Computed values

Q: What does v2-sregTM give for orthorhombic Co5Al3 [No. 65]?
A: The magnetic moment per formula unit is 5.28 μB.

Q: What does r2SCAN give for tetragonal SrLu2BeO5 [No. 140]?
A: The total magnetic moment per formula unit is 0.00 μB.

Task: estimate the vdW-DF-cx result for monoclinic chromium(III) chloride [No. 12].
Answer: magnetic moment 3.0 μB/formula unit

Q: What does PBE give for TiMn4Co5 [P4/mmm]?
A: The magnetic moment is 17.19 μB per formula unit.

Task: estimate the r2SCAN+D4 result for BiAl2Te2 [R-3m].
Answer: magnetic moment 0.00 μB/formula unit

Task: estimate the r2SCAN result for orthorhombic Li3IrO4 [No. 65].
Answer: total magnetization 0.00 μB per formula unit

Q: What does r2SCAN give for tetragonal CaMoTeO6 [No. 113]?
A: The magnetic moment is 0.00 μB/formula unit.

Task: estimate the HSE06 result for 3R-silver nickelate [No. 166].
Answer: total spin moment per formula unit 1.0 μB

Q: What does r2SCANh give for triclinic Mo11CoSi24 [No. 1]?
A: The net magnetic moment is 0.00 μB/formula unit.

Q: What does HISS give for trigonal TiReSeTe3 [No. 156] (remark: doubtful)?
A: The magnetic moment per formula unit is 0.06 μB.

Q: What does r2SCAN give for tetragonal Ta2Os [No. 139]?
A: The magnetic moment per formula unit is 0.00 μB.

Q: What does r2SCAN give for rhombohedral Bi2ZnRhO6 [No. 146]?
A: The magnetic moment is 1.0 μB/formula unit.

Q: What does PBE give for ThCr2Si2-type LaCo2P2 [I4/mmm] (remark: other calculations of this phase find no net moment)?
A: The magnetic moment is 0.81 μB per formula unit.

Task: estimate the HSE06 result for tetragonal hafnium germanate [No. 88].
Answer: net moment 0.00 μB/formula unit

Q: What does r2SCAN give for rhombohedral potassium bromate [No. 160]?
A: The magnetic moment is 0.00 μB per formula unit.

Task: estimate the r2SCAN+rVV10 result for orthorhombic AgF4 [No. 43].
Answer: net moment 0.00 μB/formula unit

Task: estimate the r2SCAN result for tetragonal KSc(C2O4)2·4H2O [No. 88].
Answer: net moment per formula unit 0.00 μB

Q: What does r2SCAN+rVV10 give for trigonal CdGaAsO [No. 147]?
A: The total magnetization is 0.00 μB per formula unit.

Task: estimate the r2SCAN result for Dy2RhAl4Si2 [I4/mmm] (remark: 4f moments left out).
Answer: total magnetization 0.00 μB per formula unit

Task: estimate the PBE result for rhombohedral Cs4MgSb2 [No. 166].
Answer: net magnetic moment 0.00 μB per formula unit

Task: estimate the r2SCAN result for tetragonal Mg3Sc4Rh [No. 123] (remark: doubtful).
Answer: net magnetic moment 0.33 μB per formula unit

Q: What does r2SCAN+rVV10 give for monoclinic Cs3Y2PaSe6 [No. 12]?
A: The magnetic moment is 0.00 μB per formula unit.

Q: What does PBEsol give for cubic Fe9Se7S [No. 216] (remark: doubtful; another spin order may be lower)?
A: The total magnetic moment is 12.67 μB/formula unit.

Q: What does r2SCAN give for NiPt2B [C2/m]?
A: The magnetic moment is 0.00 μB/formula unit.

Q: What does r2SCAN give for orthorhombic La3Cu4Pb4 [No. 71]?
A: The net magnetic moment is 0.00 μB/formula unit.

Q: What does r2SCAN+rVV10 give for CsLa2I7 [Cmmm]?
A: The magnetic moment is 0.00 μB/formula unit.

Task: estimate the r2SCAN result for HfFeSi2 [Immm].
Answer: magnetic moment 0.00 μB/formula unit

Task: estimate the r2SCAN result for orthorhombic KCuThSe3 [No. 63].
Answer: magnetic moment 0.00 μB/formula unit

Q: What does r2SCAN+rVV10 give for tetragonal LiScMg2Sn2 [No. 115]?
A: The M_tot per f.u. is 0.00 μB.

Task: estimate the PBEsol result for HfIr6InB [F-43m].
Answer: magnetic moment 0.00 μB per formula unit

Q: What does r2SCAN give for La5Ni2Cu5 [C2/m]?
A: The net magnetic moment is 0.00 μB/formula unit.

Q: What does HSE06 give for monoclinic Ca4MgCdP4 [No. 8]?
A: The total magnetic moment is 0.00 μB per formula unit.